Simulation summary

When Ca3Ni2Cu2Sb4 (P-3m1) is calculated with r2SCAN, the real part of the dielectric constant at a wavelength of 633 nm is 4.9 and the imaginary part of the dielectric function at 633 nm is 6.4.

When the (001) surface of BaTeO4 (P21/c) (13.5 Å film) is calculated with HSE06, the theoretical minimum vertical band gap is 4.288 eV.

When SrGeS3 (C2/m) is calculated with r2SCAN+rVV10 shifted to the HSE06 gap, the RI at 589 nm (25° from the c axis) is 2.27, the n (E ∥ b, λ = 589 nm) is 2.43 and the refractive index for 589 nm light polarised at an angle of 27° to the a-axis is 2.48.

When NiGeSbO6 (P-31c, trigonal) is calculated with r2SCAN+U (remark: may be too low, without LO-TO splitting), the frequency of the highest phonon mode is 727 cm^-1.

When Sr4BiNTe (I4mm) (at 300 K) is calculated with r2SCAN+rVV10, the lattice heat conductivity is 2.0 W/mK, the phonon thermal conductivity of the isotopically pure crystal is 2.0 W/mK, the lattice thermal conductivity κL for 100 nm grains is 1.4 W/mK, the phonon thermal diffusivity is 1.5 mm²/s, the constant-volume volumetric heat capacity ρc_v is 1.26 MJ/(m³ K) and the anharmonic linewidth/frequency (heat-capacity-weighted, %) is 2.1.

When CsTlSeO3 (P-3m1, trigonal) is calculated with r2SCAN, the E_above_hull is 6 meV/atom, the cohesive energy Ec is 3.55 eV/atom, the volumetric mass density is 5.77 g cm⁻³ and the heat of formation with spin-orbit effects included is -1.216 eV/atom.

We ran HSE06 on TiCu2Ag6 (Immm, orthorhombic) (remark: doubtful: the run may have ended in a false, metastable or unconverged electronic or spin state) and found that its density of states N(E) averaged over approximately EF ± 0.4 eV is 0.318 states/eV per atom, its spin polarisation near the Fermi level is 10.19 % and its maximum site-projected spin moment is 1.549 μB.

When Eu2SnSeTe2 (Immm) is calculated with PET-OMat-S (machine-learned potential), the bulk modulus is 38 GPa.

When Sc2TaIr9 (P4/mmm, tetragonal) is calculated with r2SCAN, the lightness (L*) is 78, the a* is 5, the CIE 1976 b* coordinate is -2 and the C* is 5.

When AgIn3Sb2Te2 (P-4m2, tetragonal) is calculated with r2SCAN with spin–orbit coupling (remark: The undoped crystal's own electrons and holes change the coefficient by 10 μV/K or more up to 10¹⁹ per cm³ at 300 K, up to 10¹⁹ at 600 K and up to 10²⁰ at 900 K, and the second set's often at heavier doping and lower temperature too. Those values, of which some even have their sign reversed, hang on the gap, and on giving electrons and holes the same relaxation time. r2SCAN usually makes a gap too narrow. HSE06 gives these bands a gap of 0.27 eV), the a-axis electrical conductivity per relaxation time σ/τ of the undoped material at room temperature is 0.35 ×10¹⁸ per Ω m s, the a-axis electrical conductivity per relaxation time σ/τ of the undoped material at 600 K is 1.0 ×10¹⁸ per Ω m s, the a-axis electrical conductivity per relaxation time σ/τ of the undoped material at 900 K is 2.1 ×10¹⁸ per Ω m s, the conductivity-to-relaxation-time ratio (undoped, c direction, 300 K) is 0.28 ×10¹⁸ per Ω m s, the conductivity-to-relaxation-time ratio (undoped, c direction, 600 K) is 0.90 ×10¹⁸ per Ω m s and the conductivity-to-relaxation-time ratio (undoped, c direction, 900 K) is 1.8 ×10¹⁸ per Ω m s.

When the point defect V_Ba in BaY2Si2O7F2 (P-1, triclinic) is calculated with HSE06 (remark: further charges may be stable), the (2+/0) transition level above the valence band is 0.72 eV, the (2+/0) transition level below the conduction band is 6.21 eV, the (0/-) acceptor level above the valence band is 1.05 eV, the (0/-) acceptor level below the conduction band is 5.88 eV, the (-/2-) double acceptor level above the valence band is 1.24 eV and the (-/2-) double acceptor level below the conduction band is 5.69 eV.

We ran r2SCAN on ZrNi6In (P4/mmm, tetragonal) and found that its mean Bader charge on zirconium atoms is 1.57 e, its mean Bader charge on nickel atoms is -0.35 e and its mean Bader charge on indium atoms is 0.54 e.